Computed values

[MACE-MPA-0 (machine-learned potential)] WIr2 (C2/m): unit cell volume (Z = 4) = 178.2 Å³, volume per atom = 14.85 Å³
[DFT (r2SCAN)] Ta4Nb3 (P6/mmm): unit cell volume = 129.1 Å³, number of formula units Z = 1
[DFT-PBE] purple plague (AuAl2) (Fm-3m): unit cell volume = 222.4 Å³, number of atoms in the cell = 12, volume per atom = 18.53 Å³
[PET-OMAD-S (machine-learned potential)] Cd3HgS4 (Cm): unit cell volume = 398.2 Å³, number of atoms in the cell = 16, volume per atom = 24.88 Å³
[DFT (r2SCAN)] tetragonal Gd2Mo3O12: volume of the conventional unit cell (34 atoms) = 590.2 Å³, volume per atom = 17.36 Å³
[HISS] LiK2BiBr6 (R3): unit cell volume (hexagonal axes) = 990.2 Å³, number of formula units Z = 3
[r2SCAN+U+rVV10] Cu3FeRh4O9 (P-6m2): cell volume V = 195.2 Å³, number of formula units Z = 1
[PET-OMat-S (machine-learned potential)] Pd6Ag2B (Fm-3m): volume of the unit cell = 542.1 Å³, number of formula units Z = 4
[DFT (r2SCAN)] YAu3B2 (P6/mmm): unit cell volume (6 atoms) = 92.96 Å³, volume per atom = 15.49 Å³
[HSE03] Ni2Cd3 (P-3m1): unit cell volume = 87.94 Å³, number of formula units Z = 1, volume per atom = 17.59 Å³
[hybrid DFT (HSE06)] ordered Mg0.25Zn0.75Co (P4/mmm): unit-cell volume = 107.5 Å³, number of atoms in the cell = 8
[PET-OMAD-S (machine-learned potential)] ScAgAl (P-62c) (remark: doubtful): conventional cell volume (18 atoms) = 327.0 Å³
[DFT (r2SCAN)] Al32AsP31 (Pm): unit-cell volume = 1326 Å³, number of formula units Z = 1
[LAK] rock-salt TiN (Fm-3m): unit cell volume (Z = 4) = 78.34 Å³
[DFT (LDA)] TaWS3Te (P3m1): unit cell volume = 114.0 Å³, number of atoms in the cell = 6
[DFT (r2SCAN)] ThSn3N (R-3m): volume of the unit cell (hexagonal axes) = 761.7 Å³, number of formula units Z = 6